Computed values

| Crystal | Symmetry | Functional | Remark | Result |
|---|---|---|---|---|
| Sr4S3 | P4/mmm | r2SCAN | - | conventional cell volume (77 atoms) 2446 Å³ |
| Tl2SCl4IBr | I4mm | AM05 | - | conventional cell volume 538.7 Å³; number of formula units Z 2; volume per atom 29.93 Å³ |
| AuAg2In | P4/mmm | LDA | - | conventional cell volume 68.11 Å³; number of formula units Z 1 |
| Pb3MgS4 | R-3m | PBEsol | - | conventional cell volume (hexagonal axes) 567.0 Å³; number of formula units Z 3; volume per atom 23.62 Å³ |
| Cu2ZnSnS4 | I-42m | r2SCANh | - | conventional cell volume 316.8 Å³; number of atoms in the cell 16 |
| yttrium niobium iron germanide Y2Nb3FeGe4 | C222 | PBEsol | - | conventional cell volume (Z = 2) 368.0 Å³ |
| NaCuSe2 | P21/c | r2SCAN+rVV10 | - | conventional cell volume (16 atoms) 334.9 Å³ |
| magnesium zinc oxide MgZnO2 | P3m1 | PBE | - | conventional cell volume 49.12 Å³; number of formula units Z 1; volume per atom 12.28 Å³ |
| Lu2Pd2Sn | P4/mbm | PBEsol | - | conventional cell volume 203.4 Å³; number of atoms in the cell 10 |
| cesium lead fluoride | I4/mcm | vdW-DF-cx | - | conventional cell volume (Z = 4) 449.3 Å³ |
| francium potassium manganese oxide Fr2KMnO4 | P21/m | r2SCAN+U | - | conventional cell volume 354.9 Å³; number of atoms in the cell 16; volume per atom 22.18 Å³ |
| Cs4AuI2Cl | P-1 | PET-MAD-S 1.6 (machine-learned potential) | - | conventional cell volume (16 atoms) 826.8 Å³ |
| intermetallic CoCu7 | Fm-3m | HSE06 | not the ground state; doubtful | conventional cell volume 387.4 Å³; number of formula units Z 4 |
| intermetallic Hg3Cu | I4/mmm | r2SCAN | - | conventional cell volume (Z = 2) 160.6 Å³; volume per atom 20.07 Å³ |
| rutile tungsten dioxide | - | r2SCAN | - | conventional cell volume (6 atoms) 66.58 Å³ |
| barium nitride hydride | R-3m | r2SCAN | - | conventional cell volume (hexagonal axes) 288.1 Å³; number of formula units Z 3 |